DFT results

When AuCu3Sn2Bi2 (P3m1) is calculated with HSE, the DOS within ~0.4 eV of E_F is 0.363 states/eV per atom. When Mg12AuIn3 (No. 123) is calculated with DFT-LDA, the DOS within ~0.4 eV of E_F is 0.431 states/eV per atom. When Pt_i⁰ in La3Pt4Ge4 (No. 71) (33-atom cell) is calculated with r²SCAN, the DOS within ~0.4 eV of E_F is 0.534 states/eV per atom. We ran revTPSS on W2Cr3Mo (Amm2) and found that its DOS within ~0.4 eV of E_F is 0.703 states/eV per atom. When Ga2Al5P4Bi3 (No. 160) is calculated with DFT-LDA, the DOS within ~0.4 eV of E_F is 0.114 states/eV per atom. When Ga substituting for Pt in Pt2Pd (I4/mmm) (1 in 18) is calculated with r²SCAN, the DOS within ~0.4 eV of E_F is 1.289 states/eV per atom. We ran GGA-PBEsol on TiNb3Co7Cu (R3m) and found that its DOS within ~0.4 eV of E_F is 1.419 states/eV per atom. When Hf2S (No. 194) is calculated with HSE, the DOS within ~0.4 eV of E_F is 0.361 states/eV per atom. When Vac_Zr⁰ in ZrCuSn (No. 186) (36-atom cell) is calculated with DFT-LDA, the DOS within ~0.4 eV of E_F is 0.406 states/eV per atom. We ran SOGGA on TiRh (No. 65) and found that its DOS within ~0.4 eV of E_F is 0.953 states/eV per atom. We ran rev-vdW-DF2 on Sn_i⁰ in BaCuSn (No. 194) (24-atom cell) (remark: doubtful: a label or description may not fit the structure that was computed) and found that its DOS within ~0.4 eV of E_F is 0.581 states/eV per atom. When Zr2AgCu (No. 99) is calculated with BEEF-vdW, the DOS within ~0.4 eV of E_F is 0.581 states/eV per atom. We ran HSE on O_N (next to 3 Nb and 3 Ta) in TaNb2CN2 (No. 187) (1 in 16) and found that its DOS within ~0.4 eV of E_F is 0.231 states/eV per atom. We ran PBEsol+D3(BJ) on RbTl4AgO2S (P4/mmm) and found that its DOS within ~0.4 eV of E_F is 0.163 states/eV per atom. When Nb_Mo in HfMoSi (No. 157) (1 in 9) is calculated with GGA-PBEsol, the DOS within ~0.4 eV of E_F is 0.850 states/eV per atom. We ran GGA-PBEsol on In_i⁰ in Pd8In2Bi (No. 123) (33-atom cell) and found that its DOS within ~0.4 eV of E_F is 0.375 states/eV per atom.